Calculated properties

1. CaSc2Au2 [P4/mbm]: r2SCAN meta-GGA (ρλ)_max (worst transport axis) 26.9 ×10⁻¹⁶ Ω m²
2. P4/mmm FePt(100) on C2/m Y2Si2O7(110): r2SCAN+rVV10 shortest interatomic distance across the interface 2.01 angstrom, interfacial dipole 1.13 eV